Computed values

r²SCAN and r²SCAN+rVV10 predicts that Mo2 Te6 W1 (P-6m2) has a clamped-ion dielectric permittivity ε(∞) of 14.1, an ε_ion of 0.92, an index of refraction of 3.76, a birefringence Δn of 1.585, an optical reflectivity at photon energies below Eg of 0.336 and an electronic polarizability of 46.5 Å³ per formula unit.
r²SCAN+rVV10 predicts that CuV2F12 (P-1) has a G of 16.4 GPa, a Young's modulus of 40.6 GPa, a Poisson coefficient of 0.24, a ρ of 3.64 g/cm³, a bulk modulus B of 24.4 GPa and an AU of 0.92.
DFT-r2SCAN gives Ga1 In1 Mg4 Pd2 (P-6m2) a wavelength of the reflectance dip of 460 nm and a reflectivity at the bottom of the spectral dip of 51 %.
r²SCAN with HSE06 band edges predicts that Ba4 N4 Ti1 (P-1) has a p-type doping limit above the VBM of 0.38 eV.